r2SCAN+rVV10 run on lead tungsten oxide Pb₂WO₅ (C2/m) finished: conventional cell volume (32 atoms) = 545.3 Å³
DFT (r2SCAN) run on Ag₃SbS₄ (Pmn2₁) finished: conventional cell volume (Z = 2) = 387.4 Å³, volume per atom = 24.21 Å³
DFT (r2SCAN) run on Ca3CuGa3Ge2 (P-62m) finished: conventional cell volume = 181.3 Å³, number of atoms in the cell = 9, volume per atom = 20.15 Å³
DFT (PBEsol) run on Zn₃Rh₃Ir₃VTa₂ (Imm2) finished: conventional cell volume (24 atoms) = 337.9 Å³
PET-OMat-S (machine-learned potential) run on ordered Hf₂Sc₀.₅Ga₀.₅N (P6̄m2) finished: conventional cell volume (8 atoms) = 133.4 Å³, volume per atom = 16.68 Å³
DFT (PBE) run on alpha-tungsten finished: conventional cell volume (2 atoms) = 32.32 Å³
DFT (PBEsol) run on YMn₂Sn₂ intermetallic (Fmmm) finished: conventional cell volume = 395.2 Å³, number of atoms in the cell = 20
rVV10 run on AsSBr (P21/m) finished: conventional cell volume = 155.4 Å³, number of atoms in the cell = 6
r2SCAN+rVV10 run on Zr4Fe2Pd2Bi3Sb (C2) finished: conventional cell volume = 496.6 Å³, number of atoms in the cell = 24
DFT (PBEsol) run on AlIn₂NAs₂ (P3m1) finished: conventional cell volume (Z = 1) = 129.8 Å³
DFT (LDA) run on calcium lanthanum tin oxide CaLa₂SnO₆ (R3) finished: conventional cell volume (hexagonal axes) = 420.4 Å³, number of formula units Z = 3
vdW-DF-cx run on Hg2Zn4S5Se (R3m) finished: conventional cell volume (hexagonal axes) = 806.7 Å³, number of atoms in the cell = 36, volume per atom = 22.41 Å³
PET-OMat-S (machine-learned potential) run on Fe₆LiSi₃Ge (R3m) finished: conventional cell volume (hexagonal axes) = 397.9 Å³, number of formula units Z = 3
PBE+U run on Ag5CoSi2O8 (C2) finished: conventional cell volume (Z = 2) = 452.8 Å³
DFT (LDA) run on lithium selenide (Fm3̄m) finished: conventional cell volume (12 atoms) = 201.0 Å³
r2SCAN+SOC run on Sc6As2PSe3 (C2/m) finished: conventional cell volume (Z = 2) = 481.5 Å³